Crystal & Space group & Functional & Remark & Result \\
\hline
monoclinic Ca$_2$CrF$_6$O & No. 9 & DFT (r2SCAN) & another spin order may be lower & total magnetic moment per formula unit 2.0 μB \\
monoclinic Cl$_5$OP & No. 8 & r2SCAN+D4 & - & net magnetic moment 0.00 μB/formula unit \\
β-P$_2$W & - & r2SCAN+rVV10 & - & total magnetization 0.00 μB per formula unit \\
tetragonal GeMoY & No. 129 & DFT-LDA & - & magnetic moment 0.00 μB per formula unit \\
rhombohedral CoNiPt$_2$ & No. 166 & DFT (r2SCAN) & another spin order may be lower & total spin moment per formula unit 3.35 μB \\
tetragonal La$_3$Mn$_2$O$_8$Sc & No. 99 & DFT (r2SCAN) & another spin order may be lower & magnetic moment per formula unit 9.00 μB \\
orthorhombic AgCuS & No. 62 & DFT (r2SCAN) & - & net moment 0.00 μB/formula unit \\
triclinic AsSe$_2$Te & No. 1 & optB86b-vdW & - & net magnetic moment 0.00 μB/formula unit \\
TaIr & Pmma & DFT (r2SCAN) & - & magnetic moment 0.00 μB per formula unit \\
trigonal Co$_2$Ge$_2$NiRu & No. 156 & hybrid DFT (HSE06) & another spin order may be lower & total magnetic moment per formula unit 4.32 μB \\
cubic Ba$_2$IrNiO$_6$ & No. 225 & hybrid DFT (HSE06) & other calculations of this phase find no net moment & total magnetic moment per formula unit 5.0 μB \\
La3AgSn2 & Pnma & DFT (r2SCAN) & - & total magnetic moment per formula unit 1.90 μB \\